Calculated properties

Formula	Space group	Case	Functional	Result
rhombohedral CaCN2 (calcium cyanamide)	R-3m	-	r2SCAN meta-GGA	calculated electronic band gap 3.99 eV
Cs2HgSn3S8	P212121	-	r2SCAN+rVV10	ΔEf -0.75 eV/atom
TaMnPd6	P4/mmm	at 15 GPa	PET-OMat-S (machine-learned potential)	average volume per atom 14.3 Å³ per atom
Ca3Cu2O5	Immm	(110) surface, ending in half a plane of O over Ca3Cu2O3	r2SCAN meta-GGA	E_surf 1.10 J/m^2